Computed values

Within r2SCAN meta-GGA, tetragonal Sr2MgPd3Zn4 (P-4m2, No. 115) is found to have a colour parameter L* of 87, an a* value of -3, a CIELAB b* (+ yellow, − blue) of 12 and a chroma (C*ab) of 12.

Within r2SCAN meta-GGA, rhombohedral LaMgPdAg (R3m, No. 160) is found to have a Mg–Pd nearest-neighbor distance of 2.74 angstrom, a Mg–Ag nearest-neighbor distance of 2.82 angstrom and a La–Pd nearest-neighbor distance of 3.05 angstrom.

orthorhombic rubidium dititanate (Rb2Ti2O5) (Cmce, No. 64) was studied in r2SCAN meta-GGA, where its magnetization M equals 0.00 μB/atom.

SrZnMnF6 (P312) was studied in r2SCAN+U, where its Sr-projected mean phonon frequency equals 135 cm-1, its Zn-projected mean phonon frequency equals 190 cm-1, its Mn-projected mean phonon frequency equals 207 cm-1 and its F-projected mean phonon frequency equals 259 cm-1.

Within r2SCAN meta-GGA, hexagonal MgCo3B2 (P6/mmm, No. 191) is found to have a magnitude of the Co quadrupole coupling constant of 29.7 MHz, a highest nuclear quadrupole resonance frequency of cobalt of 6.34 MHz, a zz component of the B electric-field-gradient tensor in its principal axis system of -0.06 ×10²¹ V/m², a B-site field-gradient asymmetry parameter of 0.00, a magnitude of the B quadrupole coupling constant of 0.055 MHz and a highest nuclear quadrupole resonance frequency of boron of 0.027 MHz.

Within r2SCAN meta-GGA, Cu2ZrS3 (C2/m) is found to have an elastic tensor component C44 of 11.7 GPa, an elastic tensor component C55 of 28.8 GPa, an elastic tensor component C66 of 22.2 GPa, an elastic tensor component C15 of 22.2 GPa, an elastic tensor component C25 of 13.9 GPa and an elastic tensor component C35 of 16.8 GPa.

Cs3Ca2I2Br5 (I4/mmm) was studied in r2SCAN+rVV10, where its formation energy from the elements equals -2.13 eV atom⁻¹.

monoclinic strontium magnesium tetrafluoride (SrMgF4) (P21, No. 4) was studied in HSEsol, where its calculated electronic band gap equals 9.09 eV.

S on O's site in MgP2O6 (C2/c) (site 8f at 0.08 0.11 0.15) was studied in r2SCAN with HSE06 band edges (remark: further charges may be stable), where its no. of unpaired electrons for defect charge +1 equals 1 and its no. of unpaired electrons for defect charge 0 equals 0.00.

La2CuBi4 (P-4m2) was studied in r2SCAN+rVV10, where its DOS at the Fermi level (SOC included) equals 0.44 per eV per atom.

Within r2SCAN+rVV10, triclinic C12H28N6NiO6 (P-1, No. 2) is found to have a zz component of the Ni electric-field-gradient tensor in its principal axis system of 11.2 ×10²¹ V/m², a Ni-site field-gradient asymmetry parameter of 0.60, a magnitude of the Ni quadrupole coupling constant of 43.7 MHz and a highest nuclear quadrupole resonance frequency of nickel of 23.1 MHz.

Within r2SCAN+rVV10, orthorhombic FrDyCdSe3 (Cmcm, No. 63) is found to have a formation energy from the elements of -1.59 eV atom⁻¹.

Within DFT (PBEsol), AgF2 (P21/c) (-0.5% biaxial strain in the (001) plane) is found to have a lowest Γ-point phonon frequency excluding acoustic modes (imaginary reported as negative) of 54.77 cm-1.

Within r2SCAN+U, monoclinic RbUTiO5 (C2/c, No. 15) is found to have a magnetization M of 0.00 μB/atom.

Within r2SCAN meta-GGA, rhombohedral GaCrTi3Se8 (R3m, No. 160) is found to have an in-plane (ab) electron effective mass of 0.87 m₀ and an electron effective mass me* along the c direction of 1.4 m₀.

rhombohedral Cd4ZnS2Te3 (R3m, No. 160) was studied in PBE0, where its calculated electronic band gap equals 1.61 eV.